Computed values

At the HSE06, as a correction to r2SCAN+rVV10 level, the (010) surface of CdSnSbP [Cc] shows a surface ionization potential from the HSE06 hybrid functional of 5.03 eV and a surface electron affinity (EA) from the HSE06 hybrid functional of 4.24 eV.
At the HSE06, as a correction to r2SCAN+rVV10 level, the (001) surface of Ti2V2O9 [C2/m] shows a surface ionization potential from the HSE06 hybrid functional of 9.88 eV and a HSE06 electron affinity of the most stable surface of 6.56 eV.